* 3R-MoSeS, self-trapped electron: r2SCAN+rVV10 (remark: no self-trapped carrier was found) trapping energy 0.00 eV
* AcCoO3 [Pm-3m]: r2SCAN+U bulk modulus 179 GPa
* NpHO [R-3m]: HSE06 calculated least direct gap 1.92 eV
* Ac4RhIr2 [C2/m]: r²SCAN electrons per atom (filled shells, Ir 5d) 8.0, band centre from the Fermi level (filled shells, Ir 5d) -2.49 eV